Crystal & Symmetry & Functional & Result \\
\hline
InIr$_{2}$Sr$_{2}$Si & No. 99 & PET-OMat-S (machine-learned potential) & volume of the unit cell (Z = 1) 148.3 Å³ \\
Al$_{4}$CoLa & No. 51 & DFT-r2SCAN & volume of the conventional unit cell (Z = 2) 216.4 Å³ \\
alpha-quartz SiO$_{2}$ & - & MACE-MPA-0 (machine-learned potential) & conventional cell volume 120.3 Å³; number of formula units Z 3 \\
HgPb$_{2}$S$_{3}$ & No. 71 & DFT-r2SCAN & unit-cell volume (Z = 2) 298.0 Å³ \\
AuYTe$_{2}$ & No. 113 & DFT-r2SCAN & unit cell volume 231.4 Å³; number of formula units Z 2 \\
Ga$_{4}$Rh$_{2}$Sr$_{3}$ & No. 12 & DFT-r2SCAN & volume of the conventional unit cell 426.8 Å³; number of formula units Z 2; volume per atom 23.71 Å³ \\
Ga$_{5}$Sb$_{3}$Se$_{3}$ & No. 25 & DFT-PBEsol & unit cell volume (Z = 1) 304.9 Å³ \\
B2 GaRu & No. 221 & rev-vdW-DF2 & volume of the unit cell 27.75 Å³; number of atoms in the cell 2 \\